Calculated properties

Crystal & Space group & Method & Magnetic moment per formula unit [μB] \\
\hline
niccolite (NiAs) & - & r2SCAN-L & 0.00 \\
CuMgMnPtSe₄ & P3̄m1 & r2SCAN+rVV10 & 0.06 \\
CrB-type CaSi & Cmcm & r2SCAN+rVV10 & 0.00 \\
Al₂RuVO₆ & P1 & r2SCAN+U & 1.0 \\